Computed values

At the r2SCAN+rVV10 level, monoclinic SiAs (space group C2/m) shows a volume of the conventional unit cell of 548.9 Å³ and a number of atoms in the cell of 24.
At the r2SCAN level, ordered Hf0.5Ti0.5Ru (space group No. 123) shows a unit cell volume (4 atoms) of 62.76 Å³.
At the r2SCAN+U+rVV10 level, Mn3Ga2Cl8 (space group C2/m) shows a volume of the unit cell of 669.8 Å³, a number of formula units Z of 2 and a volume per atom of 25.76 Å³.
At the PBEsol level, ZrCrAl6 (space group No. 123) shows a unit cell volume (Z = 1) of 125.8 Å³.
At the PBE+D3(BJ) level, NbTe2 (space group No. 194) shows a cell volume of 149.9 Å³ and a number of formula units Z of 2.
At the PET-MAD-S 1.6 (machine-learned potential) level, ordered Hf0.5Zr0.5O2 (space group No. 88) shows a unit cell volume of 269.0 Å³, a number of atoms in the cell of 24 and a volume per atom of 11.21 Å³.
At the PBEsol level, AlIrNiGa (space group No. 216) shows a unit cell volume (Z = 4) of 207.3 Å³.
At the r2SCAN level, full-Heusler LiRhGa2 shows a unit cell volume of 216.8 Å³ and a number of atoms in the cell of 16.
At the r2SCAN level, Ta6MnGa (space group No. 200) shows a unit cell volume of 136.3 Å³ and a number of formula units Z of 1.
At the PBE level, Ba3ZrSn2O9 (space group No. 123) shows a cell volume V of 226.9 Å³ and a number of formula units Z of 1.
At the r2SCAN level, ScSb2O4Cl (space group No. 123) shows a unit cell volume of 117.4 Å³ and a number of formula units Z of 1.
At the PBE level, Heusler Co2MnTi (space group No. 225) shows a unit cell volume (Z = 4) of 199.0 Å³.
At the PBE level, CdZn5O6 (space group No. 8) shows a volume of the unit cell (24 atoms) of 312.2 Å³.
According to r2SCAN+rVV10, LiCuRuF6 (space group No. 5) has a unit-cell volume of 194.9 Å³ and a number of formula units Z of 2.
According to r2SCAN, PbHf6O13 (space group P-1) has a cell volume V (Z = 2) of 494.8 Å³ and a volume per atom of 12.37 Å³.
According to r2SCAN+U, Sr2Mn(CO3)F5 (space group P21/c) has a cell volume V of 645.6 Å³ and a number of atoms in the cell of 48.
According to PBEsol, VW (space group No. 227) has a unit cell volume of 229.3 Å³ and a number of atoms in the cell of 16.
At the HSE06 level, BeCAs2 (space group I-42d) shows a volume of the conventional unit cell of 480.6 Å³ and a number of formula units Z of 8.
According to r2SCAN, Zr2TiN3 (space group No. 164) has a volume of the unit cell of 67.26 Å³, a number of formula units Z of 1 and a volume per atom of 11.21 Å³.
According to r2SCAN+rVV10, K4Y3SbSe8 (space group No. 166) has a cell volume (hexagonal axes) of 1374 Å³ and a number of formula units Z of 3.
According to r2SCAN+rVV10, high-pressure orthorhombic FeP4 has a unit cell volume of 279.6 Å³ and a number of formula units Z of 4.
At the r2SCAN level, LaGa3O3 (space group No. 11) shows a volume of the unit cell of 262.1 Å³, a number of atoms in the cell of 14 and a volume per atom of 18.72 Å³.
According to r2SCAN, Cu6ZnFe2Sn3S12 (space group I-4) has a conventional cell volume of 948.0 Å³ and a number of atoms in the cell of 48.
According to r2SCAN, Au3Sb2 (space group R-3m) has a volume of the unit cell (hexagonal axes) of 336.6 Å³ and a number of formula units Z of 3.